Calculations on ordered Sn₀.₁₂₅Ge₀.₈₇₅Te (space group R3m, no. 160) with r2SCAN+rVV10 yield a minimum Ge–Te interatomic distance of 2.81 Å and a minimum Sn–Te interatomic distance of 2.98 Å.
With DFT-r2SCAN, we obtain for ordered CaZn₂In₁.₅Ga₀.₅ (space group P4̄m2, no. 115) a minimum Zn–In interatomic distance of 2.61 Å, a minimum Zn–Ga interatomic distance of 2.68 Å and a minimum Ca–Zn interatomic distance of 3.28 Å.
Calculations on Sc2Rh5AuB2 (space group P4/mbm) with DFT-r2SCAN yield a minimum Rh–B interatomic distance of 2.16 Å, a minimum Sc–B interatomic distance of 2.65 Å and a minimum Rh–Au interatomic distance of 2.71 Å.
Calculations on BiPt₂BaAs (space group P2₁/m, no. 11) with DFT-r2SCAN yield a minimum Pt–As interatomic distance of 2.44 Å, a minimum Pt–Bi interatomic distance of 2.78 Å and a minimum Ba–Pt interatomic distance of 3.14 Å.